Simulation summary

PdICl in Pca2$_1$ | r2SCAN+rVV10 | density: 5.51 g/cm³ | atomisation energy per atom: 2.86 eV/atom
ordered SnBr$_{1.75}$Cl$_{0.25}$ in Pm | r2SCAN+rVV10 with independent particles and HSE06's gap, at 589 nm | refractive-index anisotropy Δn at 589 nm (when below the direct energy gap): 0.135 | sub-direct-gap refractive index n(589 nm): 2.50
Ti$_5$ZrC$_2$N$_2$ in C2 | MACE-MPA-0 (machine-learned potential) | lowest zone-centre optic mode frequency (negative when imaginary): 161.0 cm⁻¹
BeTc$_3$Zr$_3$Si$_2$ in P$\bar{6}$2m | r2SCAN | density: 7.47 g/cm³ | energy relative to the most stable decomposition products: 56 meV/atom | atomisation energy per atom: 6.14 eV/atom | density of states at the Fermi level: 0.73 per eV per atom
β-potassium bismuth sulfide | PET-OMAD-S (machine-learned potential) (remark: without LO-TO splitting) | top zone-centre optical mode: 246 cm⁻¹
KMoO3F in P-6m2 | HSE06 | volume: 24.3 Å³/atom
SrThI6 in P-31c | r2SCAN+rVV10 | density: 4.77 g/cm³ | energy relative to the most stable decomposition products: 18 meV/atom | atomisation energy per atom: 3.71 eV/atom
Ra2ScAsO6 in Fm-3m | r2SCAN | ΔE$_f$: -2.69 eV/atom